Calculated properties

## rock-salt NbN(100) deposited on cubic GaSb(100)
r²SCAN+rVV10 results
shortest distance across: 2.43 Å
interface dipole: -1.25 eV

## cubic AlIrCrTi (F-43m, No. 216)
r2SCAN results
electrons per atom (filled shells, Al 3p): 2.5
band centre from the Fermi level (filled shells, Al 3p): -3.91 eV

## orthorhombic indium monoselenide (Pmmn, No. 59)
r²SCAN+rVV10 results
volume: 27.4 Å³/atom

## InSe/ZrNI van der Waals heterostructure
r²SCAN+rVV10 with HSE06 band edges results
remark: this method failed a lab check: barrier for holes
hole barrier from the lower sheet into the upper: 1.05 eV